compound  space group  system  theory  result
ZnTiN2  I-42d  holes  r2SCAN + SOC  S (600 K, doping 1e+18 cm⁻³) 737 μV/K; S (600 K, doping 1e+19 cm⁻³) 539 μV/K; S (600 K, doping 1e+20 cm⁻³) 344 μV/K; S (600 K, doping 1e+21 cm⁻³) 169 μV/K
cubic Y2O3  Ia-3  holes  HSE06 + SOC  S (600 K, doping 1e+18 cm⁻³) 803 μV/K; S (600 K, doping 1e+19 cm⁻³) 605 μV/K; S (600 K, doping 1e+20 cm⁻³) 406 μV/K; S (600 K, doping 1e+21 cm⁻³) 206 μV/K
Mg2NiH4  C2/c  holes  r2SCAN + SOC  S (600 K, doping 1e+18 cm⁻³) 768 μV/K; S (600 K, doping 1e+19 cm⁻³) 570 μV/K; S (600 K, doping 1e+20 cm⁻³) 372 μV/K; S (600 K, doping 1e+21 cm⁻³) 181 μV/K
GaAlN2  P3m1  holes in the valence band  r2SCAN + SOC  S (600 K, doping 1e+18 cm⁻³) 728 μV/K; S (600 K, doping 1e+19 cm⁻³) 530 μV/K; S (600 K, doping 1e+20 cm⁻³) 334 μV/K; S (600 K, doping 1e+21 cm⁻³) 160 μV/K
SrAg2O2  I41/amd  electrons  r2SCAN + SOC  S (600 K, doping 1e+18 cm⁻³) -596 μV/K; S (600 K, doping 1e+19 cm⁻³) -398 μV/K; S (600 K, doping 1e+20 cm⁻³) -204 μV/K; S (600 K, doping 1e+21 cm⁻³) -54 μV/K
Sr3Al2O6  I4/mmm  n-type conduction  r2SCAN + SOC  S (600 K, doping 1e+18 cm⁻³) -588 μV/K; S (600 K, doping 1e+19 cm⁻³) -392 μV/K; S (600 K, doping 1e+20 cm⁻³) -216 μV/K; S (600 K, doping 1e+21 cm⁻³) -77 μV/K
Mg2AlSbO6  R3  n-type conduction  HSE06 + SOC  S (600 K, doping 1e+18 cm⁻³) -470 μV/K; S (600 K, doping 1e+19 cm⁻³) -275 μV/K; S (600 K, doping 1e+20 cm⁻³) -108 μV/K
Na2Sn(C2O4)2  C2/c  holes in the valence band  HSE06 + SOC  S (600 K, doping 1e+18 cm⁻³) 782 μV/K; S (600 K, doping 1e+19 cm⁻³) 583 μV/K; S (600 K, doping 1e+20 cm⁻³) 384 μV/K; S (600 K, doping 1e+21 cm⁻³) 181 μV/K